When AlSr2Si2O6N (P-421m, no. 113) is calculated with PBEsol, at the ground state's structure, the estimated energy of the trivalent cerium 5d state below the bottom of the conduction band is 0.49 eV. We ran PBEsol, at the ground state's structure on Ga2ScLu3Sr9O18 (P-3c1, no. 165) and found that its estimated energy of the trivalent cerium 5d state below the bottom of the conduction band is 0.74 eV. We ran PBEsol, at the ground state's structure on NaBa4Al2B8O18Br3 (P42nm) and found that its estimated energy of the trivalent cerium 5d state below the bottom of the conduction band is 1.69 eV.